Computed values

With the study of a defect in HSE06 (with r²SCAN's lattice and size correction), we obtain for Fe at the Zn position in AlInZnO<sub>4</sub> [Cmcm] a donor level below the CBM (HSE06) of 1.31 eV and a min(E<sub>T</sub> − E<sub>V</sub>, E<sub>C</sub> − E<sub>T</sub>) for the deepest defect level in HSE06 of 1.31 eV.